{"formula": "CaSc₂S₄", "sg": "Pnma, No. 62", "case": "interstitial Sc", "xc": "r2SCAN with HSE06 band edges", "remark": "further charges may be stable", "unpaired electrons (charge +3)": 0.00, "unpaired electrons (charge +2)": 1, "unpaired electrons (charge +1)": 2}
{"formula": "Ga0.733Mo0.267As", "sg": "F-43m", "case": "random alloy", "xc": "r²SCAN", "mixing energy [meV/atom]": 74.9, "interaction parameter [eV per shared site]": 0.766, "net spin moment [μB/atom]": 0.33, "density [g/cm³]": 5.45, "volume above Vegard's law [%]": 0.8}
{"formula": "B-phase vanadium(IV) oxide", "xc": "r2SCAN, for the best-conducting or the mean polarisation", "remark": "above a zero of ε1 at 1.02 eV that is too damped to count", "energy of the lowest plasmon for the best-conducting or the mean polarisation [eV]": 10.94}
{"formula": "Al0.6875Ga0.3125Sb/AlSb on InAs(001)", "xc": "HSE06 with spin–orbit coupling", "electron barrier from the first layer into the second [eV]": -0.025, "hole barrier from the first layer into the second [eV]": 0.146, "calculated first layer's gap [eV]": 1.298, "calculated second layer's gap [eV]": 1.419}